With DFT (PBEsol), we obtain for Mn2SiSe4 (Cmmm) (remark: without LO-TO splitting) a top zone-centre optical mode of 373 cm-1.
Calculations on IrPt2Ag (Pmmm) with PET-OMat-S (machine-learned potential) (remark: without LO-TO splitting) yield a top zone-centre optical mode of 181 cm-1.
With r2SCAN meta-GGA, we obtain for cubic tantalum carbide (+1.6% (001) biaxial strain, out-of-plane dimension fixed) (remark: without LO-TO splitting) a top zone-centre optical mode of 531 cm-1.
With r2SCAN meta-GGA, we obtain for Zr3SnO8 (I-42m) (remark: without LO-TO splitting) a top zone-centre optical mode of 717 cm-1.